{"compound": "monoclinic Al2Mo5", "space_group": "C2/m, #12", "method": "HSE06", "conventional cell volume [Å³]": 213.8, "number of atoms in the cell": 14}